formula, space group, system, functional, remark, result
Bi3In5S12, C2/m, "bismuth-site vacancy (VBi), lattice site 4i, frac. coords [0.45, 0, 0.29]", hybrid DFT (HSE06), further charges may be stable, charge-state transition level (+/−) referenced to the VBM 0.99 eV; charge-state transition level (+/−) under the CBM 1.10 eV; charge-state transition level (−/3−) referenced to the VBM 0.99 eV; charge-state transition level (−/3−) under the CBM 1.10 eV
Sr2ThCu2S5, C2/m, -, HISS+SOC, -, computed lowest direct bandgap 2.340 eV; reciprocal of the direction-averaged inverse hole effective mass 1.051 m₀
MgV2O4, C2/c, -, hybrid DFT (HSE06), -, high-frequency dielectric constant ε_∞ 4.50; index of refraction 2.12; Δn 0.106; normal-incidence reflectance below the band gap 0.129; electronic polarizability α_e 9.56 Å³ per formula unit
Sn5O6, P2_1/c, -, r2SCAN+rVV10, -, computed E_g^dir 1.85 eV; computed fundamental gap including spin–orbit effects 1.74 eV
YZnAsO, P4/nmm, "Zr on Y's site, in the growth that favours it most", r2SCAN with HSE06 band edges, further charges may be stable, "formation energy (charge +1, Fermi level at VBM) 0.02 eV; formation energy (charge 0, Fermi level at VBM) 1.15 eV"
Zn(H2PO2)2, Pmma, -, r2SCAN+rVV10 and r2SCAN, -, α_e 2.50; electron polaron binding energy 129 meV; m*_pol (electron) 1.1 m₀; valence-band Fröhlich constant 5.13; binding energy E_pol of a hole polaron 273 meV; hole polaron effective mass 12 m₀
TiTaNbIr, F-43m, -, optB88-vdW, -, density of electronic states g(E) within roughly 0.2 eV on either side of the Fermi level 0.785 states/eV per atom; mean Fermi speed 3.568 10⁵ m/s
K2MnZr2S6, C2/m, -, r2SCAN+rVV10, -, energy above hull (E_hull) 0.0 meV per atom; cohesive energy 4.92 eV/atom; D_calc 3.15 g cm⁻³
InGaZnO4, P2/m, "vacancy-aluminum pair (VIn–AlZn), ordered arrangement of the alloy atoms", hybrid DFT (HSE06), Al_Zn–v_In(0) can rearrange into a lower defect; Al_Zn–v_In can rearrange into a lower defect; the host may rearrange around v_In(0), binding energy for neutral defects (> 0 is attractive) 1.72 eV
amorphous 46ZnO·23SnO2·17GeO2·14WO3, -, -, r2SCAN+rVV10, a learned potential made the glass, harmonic specific heat at 100 K 0.188 J/g·K; harmonic specific heat at 150 K 0.270 J/g·K; harmonic specific heat at 200 K 0.331 J/g·K; harmonic specific heat at 250 K 0.377 J/g·K; harmonic specific heat at 300 K 0.412 J/g·K; harmonic specific heat at 400 K 0.458 J/g·K
SrCaLa2Ir, P4/mmm, -, DFT (r2SCAN), -, imaginary part of the interband dielectric function at 0.5 eV 40; imaginary part of the interband dielectric function at 0.75 eV 29; imaginary part of the interband dielectric function at 1 eV 25; imaginary part of the interband dielectric function at 1.25 eV 24; imaginary part of the interband dielectric function at 1.5 eV 18; imaginary part of the interband dielectric function at 2 eV 16
TaWN2, P31m, -, HISS, -, volume 11 Å^3/atom
RuRh2Al3, P4/mmm, -, DFT (r2SCAN), -, phonon-induced electrical resistivity parallel to the basal plane at 300 K 5.472 μΩ cm; phonon-induced electrical resistivity in the c direction at 300 K 4.641 μΩ cm; electron-phonon coupling parameter 0.154; electronic mean free path ℓ at 300 K 36.94 nm
CaY2GeC, P4/mmm, -, DFT (r2SCAN), -, V_zz(Ca) -10.3 ×10²¹ V/m²; asymmetry parameter η of the Ca EFG tensor 0.00; abs(C_Q) for Ca 10.1 MHz; max. NQR freq. (Ca) 2.17 MHz; V_zz(Y) -27.8 ×10²¹ V/m²; asymmetry parameter η of the Y EFG tensor 0.02
ScAg2Zn, F-43m, -, DFT (r2SCAN), -, ε_1 at 633 nm -4.6; imaginary dielectric function ε_2(633 nm) 8.0
Ca3SiN3H, C2/c, -, DFT (r2SCAN), -, Si 3p electron count per atom (filled states) 1.1; VBM-referenced center of mass of the occupied Si 3p partial DOS -3.84 eV; N 2p electron count per atom (filled states) 4.7; VBM-referenced center of mass of the occupied N 2p partial DOS -1.82 eV; H 1s electron count per atom (filled states) 1.6; VBM-referenced center of mass of the occupied H 1s partial DOS -2.95 eV
Pd7Ga, Fm-3m, -, DFT (r2SCAN), -, orbital-resolved DOS at E_F for Pd 4d (eV⁻¹ per Pd atom) 1.46; orbital-resolved DOS at E_F for Ga 4s (eV⁻¹ per Ga atom) 0.13; orbital-resolved DOS at E_F for Ga 4p (eV⁻¹ per Ga atom) 0.17
ScZrMoO6, P4_2nm, T = 600 K, r2SCAN+U, -, frequency ω at which the normalized cumulative κ_L reaches 50% 88 cm⁻¹; frequency ω at which the normalized cumulative κ_L reaches 90% 251 cm⁻¹
ZnBeS2, R3m, -, r2SCAN shifted to the HSE06 gap, -, static refractive index n(0) 2.26; high-frequency dielectric constant ε_∞ 5.09; refractive index at 589 nm 2.32; Δn(λ → ∞) 0.032; birefringence Δn at 589 nm 0.036; Abbe number 27
MgBeSi2P4, I-4, "interstitial hydrogen atom (H_i), defect formation energy minimized over growth conditions", r2SCAN with HSE06 band edges, -, formation energy with the Fermi level at midgap 1.39 eV
SmMo2SbO9, C2/c, -, DFT (r2SCAN), -, elastic stiffness constant C11 123 GPa; elastic stiffness constant C12 37.3 GPa; elastic stiffness constant C13 28.0 GPa; elastic stiffness constant C22 70.5 GPa; elastic stiffness constant C23 34.2 GPa; elastic stiffness constant C33 67.7 GPa
CuAlI4, P-43n, -, "the study of doping limits (r2SCAN+rVV10, against HSE06's band edges)", -, CBM energy minus n-type Fermi-level pinning energy 2.42 eV
Sc2NbB6, P6/mmm, -, OFR2, -, volume 10 Å^3/atom
pseudowollastonite (CaSiO3), C2/c, "substitutional chlorine on the oxygen site (ClO), 8f (0.15, 0.15, 0.19), growth conditions giving the lowest defect formation energy", r2SCAN with HSE06 band edges, -, formation energy with the Fermi level at midgap 1.49 eV